Calculated properties

r²SCAN+SOC gives Na2TlBiI4Br2 (P1) a calculated Eg of 1.63 eV.
HSEsol predicts that Y3LaGe3 (R3c, No. 161) has a calculated Eg of 0.00 eV.
HSE06 gives HgK4As2 (R-3m, No. 166) a calculated Eg of 1.42 eV.
r2SCAN predicts that the (1 0 0) surface plane of Rh3W (Pmmn, No. 59) (6.5 Å thin film) has a calculated Eg of 0.00 eV.
HSE06 predicts that Rb4ScPu3S8 (R-3m) has a calculated Eg of 2.15 eV.
M06-SX gives rhombohedral calcium uranate a calculated Eg of 4.54 eV.
HSE06 predicts that γ-sodium borohydride has a calculated Eg of 7.85 eV.
HSE06 predicts that SnSc6S4 (Cmcm, No. 63) has a calculated Eg of 0.00 eV.
HSE06 gives BiRbSeS (R3m, No. 160) a calculated Eg of 1.90 eV.
HSE06 predicts that InZnAgF6 (P-31c, No. 163) has a calculated Eg of 3.57 eV.
r2SCAN gives the (001) surface of LaRhAl2 (Cmcm) (10.9 Å film) a calculated Eg of 0.00 eV.
PBEsol predicts that Be6S5O (P31m, No. 157) ((0001) in-plane biaxial strain of -0.8%) has a calculated Eg of 3.18 eV.